Computed values

compound & symmetry & method & calculated lowest direct bandgap [eV] \\
\hline
Mg2CdZnS4 & R3m & sX-LDA & 2.078 \\
NaAlSbH & No. 160 & hybrid DFT (HSE06) & 2.823 \\